Calculated properties

Rh4Cu3YO12 (space group Im-3) was studied in r²SCAN+U, where its field gradient's asymmetry (Rh) equals 0.00, its field gradient Vzz (O) equals 8.35 ×10²¹ V/m², its field gradient's asymmetry (O) equals 0.79, its quadrupole coupling size (O) equals 5.17 MHz and its highest NQR line (O) equals 1.42 MHz.
Pt9Hf2Ge (space group P4/mmm) was studied in r²SCAN, where its field gradient's asymmetry (Hf) equals 0.00, its field gradient Vzz (Ge) equals 0.31 ×10²¹ V/m² and its field gradient's asymmetry (Ge) equals 0.00.
Within r²SCAN, Ir2MoTa (space group I4/mmm) is found to have a field gradient's asymmetry (Ta) of 0.00 and a field gradient's asymmetry (Mo) of 0.00.
In2IrLaTe (space group P4/mmm) was studied in r²SCAN+rVV10, where its field gradient's asymmetry (La) equals 0.00, its field gradient Vzz (In) equals -52.0 ×10²¹ V/m² and its field gradient's asymmetry (In) equals 0.02.
Within r²SCAN+U, cubic CrSr2SbO6 is found to have a field gradient's asymmetry (Sb) of 0.00, a quadrupole coupling size (Sb) of 0.177 MHz, a highest NQR line (Sb) of 0.053 MHz, a field gradient Vzz (O) of 9.93 ×10²¹ V/m², a field gradient's asymmetry (O) of 0.00 and a quadrupole coupling size (O) of 6.15 MHz.
YbOsB2 (space group Pnma) was studied in r²SCAN, where its field gradient's asymmetry (B) equals 0.48 and its highest NQR line (B) equals 0.242 MHz.
Within r²SCAN+U+rVV10, V2InCl6 (space group P-31m) is found to have a field gradient's asymmetry (Cl) of 0.54, a quadrupole coupling size (Cl) of 17.8 MHz and a highest NQR line (Cl) of 9.31 MHz.
Within r²SCAN, Zn2BaLi2Si2 (space group R-3m) is found to have a field gradient's asymmetry (Zn) of 0.00, a quadrupole coupling size (Zn) of 29.7 MHz, a highest NQR line (Zn) of 8.91 MHz, a field gradient Vzz (Si) of -0.79 ×10²¹ V/m² and a field gradient's asymmetry (Si) of 0.00.
Within r²SCAN, Ni2Fe4GeSi (space group P-4m2) is found to have a field gradient's asymmetry (Si) of 0.00.
Ag2TaNbO6 (space group P4/mmm) was studied in r²SCAN, where its field gradient's asymmetry (Nb) equals 0.00, its quadrupole coupling size (Nb) equals 0.085 MHz and its highest NQR line (Nb) equals 0.014 MHz.
Within r²SCAN, ordered Zr0.5Ti0.5Fe (space group P4/mmm) is found to have a field gradient's asymmetry (Fe) of 0.80.
HgCo2S4 (space group Fd-3m) was studied in r²SCAN, where its field gradient's asymmetry (S) equals 0.00, its quadrupole coupling size (S) equals 5.05 MHz and its highest NQR line (S) equals 2.52 MHz.